{"compound": "rhombohedral Pb4SSe2Te", "space_group": "R-3m", "system": "R3m-ordered, unlike-pair fraction 40%", "method": "DFT (PBEsol)", "energy relative to the R3m ordering with 20% unlike pairs [meV per atom]": 0.167}